DFT results

TaAg2AsO6 (space group R-3, No. 148) | MACE-MPA-0 (machine-learned potential) | cell volume V (hexagonal axes) 346.4 Å³ | number of formula units Z 3 | volume per atom 11.55 Å³
Y4CBiSb (space group Cmcm, No. 63) | MACE-MPA-0 (machine-learned potential) | cell volume V 732.2 Å³ | number of formula units Z 4
Al4P2AsSb (space group Amm2, No. 38) | rSCAN | cell volume V (16 atoms) 369.7 Å³
vanadium dioxide (space group I4/m, No. 87) | r2SCAN meta-GGA | cell volume V (Z = 8) 287.5 Å³
Ga2Y4O (space group I4/mmm, No. 139) | r²SCAN+rVV10 | cell volume V (Z = 2) 319.8 Å³
Sr2Cu2IrO5 (space group C2/c) | r2SCAN meta-GGA | cell volume V (40 atoms) 551.2 Å³
SnHgCa2 (space group I4/mmm, No. 139) | GGA-PBE | cell volume V 227.9 Å³ | number of atoms in the cell 8
SnVTeS2Se (space group Cm, No. 8) | rVV10 | cell volume V (Z = 4) 594.1 Å³
Fe2WCSn (space group P4/mmm) | PET-OMat-S (machine-learned potential) | cell volume V 65.54 Å³ | number of formula units Z 1 | volume per atom 13.11 Å³
orthorhombic copper germanium selenide (space group Imm2, No. 44) | PET-MAD-S 1.6 (machine-learned potential) | cell volume V (Z = 2) 259.4 Å³
GaIrSe3 (space group Pnma) | r2SCAN meta-GGA | cell volume V (20 atoms) 491.6 Å³
MgScNiCu (space group F-43m) | r2SCAN meta-GGA | cell volume V (16 atoms) 245.0 Å³